Sr2Ge2Se5 (No. 14), point defect H_{i}, at the chemical potential limit most favorable to the defect | r²SCAN+rVV10 with HSE06 band edges (remark: further charges may be stable) | defect formation energy at the valence band maximum (q = +1) 0.20 eV | defect formation energy at the valence band maximum (q = -1) 3.39 eV
La2ZnPtO6 (No. 14), point defect Vac_{O}, lattice site 4e (0.35, 0.21, 0.05), growth environment where the defect forms most readily | r²SCAN with HSE06 band edges (remark: further charges may be stable) | defect formation energy at the valence band maximum (q = +2) -0.08 eV | defect formation energy at the valence band maximum (q = +1) 0.50 eV | defect formation energy at the valence band maximum (q = 0) 1.63 eV
Ca3AlN3 (P21/c), interstitial H, in the growth that favours it most | r²SCAN with HSE06 band edges (remark: further charges may be stable) | defect formation energy at the valence band maximum (q = +1) -0.98 eV | defect formation energy at the valence band maximum (q = -1) 3.88 eV
Ca3Al2As4 (No. 15), point defect Vac_{Al}, at the chemical potential limit most favorable to the defect | r²SCAN with HSE06 band edges (remark: further charges may be stable) | defect formation energy at the valence band maximum (q = +1) 1.87 eV | defect formation energy at the valence band maximum (q = -1) 2.13 eV | defect formation energy at the valence band maximum (q = -2) 2.73 eV | defect formation energy at the valence band maximum (q = -3) 3.49 eV